{"compound": "trigonal Sr3MnSn2O9", "space_group": "P-3m1, #164", "method": "r2SCAN+U", "Curie Weiss temperature [K]": -24}
{"compound": "TaNb11", "system": "(001)-oriented film, ~15 Å thick, outermost Nb replaced by W", "method": "DFT (PBEsol)", "density of states within about 0.2 eV of the Fermi level [states/eV per atom]": 1.477}
{"compound": "orthorhombic InAlN2", "space_group": "Pmc2_1, #26", "method": "r2SCAN meta-GGA", "electron Frohlich coupling": 0.482, "electron polaron binding [meV]": 41, "electron polaron mass [m_e]": 0.22, "hole Frohlich coupling": 1.28, "hole polaron binding [meV]": 111, "hole polaron mass [m_e]": 1.6}
{"compound": "tetragonal BaMoRuP2", "space_group": "I-4m2, #119", "method": "r2SCAN meta-GGA", "nearest neighbours (Mo–P) [Å]": 2.38, "nearest neighbours (Ru–P) [Å]": 2.38, "nearest neighbours (Ba–P) [Å]": 3.44}
{"compound": "K2VBr2Cl4", "space_group": "I4/m", "method": "r2SCAN+U+rVV10", "energy above hull [meV/atom]": 12, "density [g/cm³]": 3.00}
{"compound": "Mn2AlB2 MAB phase", "space_group": "Cmmm", "method": "rev-vdW-DF2", "density [g/cm³]": 5.84, "energy above competing phases [meV/atom]": -68, "states at Fermi level [per eV per atom]": 0.37}
{"compound": "tetragonal La2Pd4AgSi3", "space_group": "P-4m2, #115", "method": "r2SCAN meta-GGA", "elastic constant (C11) [GPa]": 172, "elastic constant (C12) [GPa]": 76.7, "elastic constant (C13) [GPa]": 113, "elastic constant (C33) [GPa]": 159, "elastic constant (C44) [GPa]": 35.7, "elastic constant (C66) [GPa]": 16.1}
{"compound": "MoRu3Si2", "system": "(110)-oriented film, thickness ≈ 8 Å, indices referred to the ordered cell", "method": "rev-vdW-DF2", "work function [eV]": 5.1}
{"compound": "triclinic Ba2GaHP4O14", "space_group": "P-1, #2", "system": "free holes", "method": "HSE06 + SOC", "highest power factor over relaxation time (300 K) [×10¹⁰ W/(m K² s)]": 9.2, "highest power factor over relaxation time (600 K) [×10¹⁰ W/(m K² s)]": 11, "highest power factor over relaxation time (900 K) [×10¹⁰ W/(m K² s)]": 11}
{"compound": "Ca2CdSb2", "space_group": "Cmc21", "method": "r2SCAN+rVV10", "energy above hull [meV/atom]": 0.0, "cohesive energy [eV/atom]": 3.23, "density [g/cm³]": 4.95, "formation energy with spin-orbit coupling [eV/atom]": -0.959}
{"compound": "cubic Ga4AsP3", "space_group": "P-43m, #215", "system": "oxygen replacing arsenic (OAs), Δμ at the growth limit of lowest defect ΔHf", "method": "r2SCAN with HSE06 band edges", "remark": "further charges may be stable", "formation energy with Fermi level in mid gap [eV]": 2.12}
{"compound": "K2Zr6O13", "space_group": "C2/m", "method": "r2SCAN meta-GGA", "mean Bader basin volume (K) [Å³]": 20.9, "mean Bader basin volume (Zr) [Å³]": 10.6, "mean Bader basin volume (O) [Å³]": 16.5}